Calculated properties

r²SCAN gives Zr6Ta3Ir2Rh (space group Cmmm) (+2.25% biaxial strain in the (100) plane) a softest optical mode frequency at q = 0 (negative if unstable) of 13.16 cm⁻¹. GGA-PBEsol predicts that a neutral Pd vacancy (site 2 of 3) in Sr2CaPd4In3 (space group P-4m2) (30-atom cell) (remark: doubtful: it relaxed to a cell whose proportions differ from the given one's by over 8%) has an electronic DOS in a window of about ±0.4 eV centered on the Fermi energy of 0.549 states/eV per atom. r²SCAN predicts that rhombohedral NaSn2As3O12 (space group R-3c) has a single-crystal elastic constant C11 of 185 GPa, a single-crystal elastic constant C12 of 91.1 GPa, a single-crystal elastic constant C13 of 67.1 GPa, a single-crystal elastic constant C33 of 115 GPa, a single-crystal elastic constant C44 of 50.9 GPa and a single-crystal elastic constant C14 of -4.6 GPa. r²SCAN predicts that rhombohedral Ga7P4As3 (space group R3m) has a theoretical VBM–CBM gap of 1.55 eV. HSE predicts that monoclinic TiCaGeO5 (space group C2/c) has a theoretical direct gap E_g^dir of 4.60 eV, a ρ of 4.12 g/cm3 and a decomposition energy ΔE_d (compound minus competing phases) of -21 meV per atom. r2SCAN+rVV10 gives Rb3SbF6 (space group R3) a volume of 19.9 Å3/atom. r2SCAN+D4 predicts that rhombohedral scandium monobromide (ScBr) (space group R-3m) (remark: the magnetic order is undecided) has a net spin moment of 0.42 μ_B/atom. r²SCAN predicts that orthorhombic AlGaZnZr (space group Pmmm) has a CIELAB lightness of 77, a CIE a* of -2, a b* of -4 and a CIELAB chroma of 5. r²SCAN gives tetragonal WZr4C4 (space group I4/m) a bulk modulus K of 211 GPa. r²SCAN gives La2AlGe3 (space group Pmm2) a formation energy per atom of -0.73 eV atom⁻¹. r²SCAN predicts that the (011) surface of Ru6AlSi5 (space group Immm) (ending in half a plane of Ru over Si, Ru, Si and Ru and, on the other side, ending in half a plane of Ru over Si, Ru and Al) has an average surface energy of 2.46 J m-2 and an average of the principal surface stresses (mean of both faces, tension positive) of 1.9 N/m. r2SCAN+rVV10 gives orthorhombic MnZnBaTe3 (space group Cmcm) an rms displacement of Ba along the a axis at 298 K of 0.104 Å, an rms displacement of Ba along the b axis at 298 K of 0.124 Å, a r.m.s. amplitude of thermal vibration of Ba along the c-axis at T = 298 K of 0.158 Å, an rms displacement of Zn along the a axis at 298 K of 0.117 Å, an rms displacement of Zn along the b axis at 298 K of 0.123 Å and a r.m.s. amplitude of thermal vibration of Zn along the c-axis at T = 298 K of 0.126 Å. r²SCAN gives tetragonal GaPd9Zr2 (space group P4/mmm) a density of states at the Fermi level of 0.20 per eV per atom. r2SCAN with HSE06 band edges gives the H_{i} defect in triclinic Bi3SbO7 (space group P-1) (defect formation energy minimized over growth conditions) a formation energy (charge +1, Fermi level at VBM) of -1.34 eV and a formation energy (charge -1, Fermi level at VBM) of 4.22 eV. r²SCAN gives orthorhombic Al5ZnSc2 (space group Pbam) a formation energy per atom of -0.47 eV atom⁻¹. r2SCAN+rVV10 gives triclinic Sb2SiS5 (space group P-1) a formation energy per atom of -0.47 eV atom⁻¹.